1. Ba3STe2 in I4/mmm: r2SCAN conventional cell volume (Z = 2) 486.2 Å³
2. LaBiRuAlO6 in R3: WC conventional cell volume (hexagonal axes) 347.4 Å³, number of atoms in the cell 30
3. Cu24Al7Pb in Imm2: LDA conventional cell volume (Z = 2) 759.7 Å³
4. Sc2RuFeO6 in C2/m: SevenNet-l3i5 (machine-learned potential) conventional cell volume (20 atoms) 244.2 Å³
5. Mg3Pd3AgZn2 in P-62m: r2SCAN conventional cell volume 140.9 Å³, number of formula units Z 1, volume per atom 15.66 Å³
6. TiTaFe6 in R-3m: r2SCAN conventional cell volume (hexagonal axes) 946.8 Å³, number of atoms in the cell 72, volume per atom 13.15 Å³
7. Sc6Se5S in P-62m: r2SCAN conventional cell volume (Z = 1) 242.4 Å³, volume per atom 20.20 Å³
8. BaMgAu2Ga2 in P-3m1: PBEsol conventional cell volume (6 atoms) 133.9 Å³